First-principles data

monoclinic UTiBr6 (space group C2/m); r2SCAN+U+rVV10; conventional cell volume 501.0 Å³; number of atoms in the cell 16
hexagonal NiTeO3 (space group P6_3); r2SCAN+U; conventional cell volume (10 atoms) 142.5 Å³
orthorhombic Sr4InGe3 (space group Pmm2); r2SCAN; conventional cell volume (8 atoms) 245.4 Å³
Ti2Au2Al3Ga (space group Fmmm); PET-MAD-S 1.6 (machine-learned potential); conventional cell volume 500.2 Å³; number of formula units Z 4; volume per atom 15.63 Å³
monoclinic C3H7N11O2 (space group Cc); r2SCAN+rVV10; conventional cell volume (Z = 4) 835.4 Å³
tetragonal CsAlO2 (space group I4_1/amd); revTPSS; conventional cell volume 270.1 Å³; number of formula units Z 4
tetragonal TiZrCN (space group P4/mmm); PBEsol; conventional cell volume 44.40 Å³; number of atoms in the cell 4; volume per atom 11.10 Å³
orthorhombic YCoWO6 (space group Pna2_1); r2SCAN+rVV10; conventional cell volume 392.4 Å³; number of formula units Z 4; volume per atom 10.90 Å³
trigonal AuCuCoSn (space group P3m1); HSEsol; conventional cell volume 65.97 Å³; number of formula units Z 1
tetragonal In3NAs2 (space group I-4m2); PBE+D3(BJ); conventional cell volume (Z = 2) 289.4 Å³
rhombohedral BaCaF2 (space group R-3m); r2SCAN+rVV10+SOC; conventional cell volume (hexagonal axes) 311.4 Å³; number of formula units Z 3
C4H5N3O5 (space group P-1); r2SCAN+D3(BJ); conventional cell volume 318.1 Å³; number of atoms in the cell 34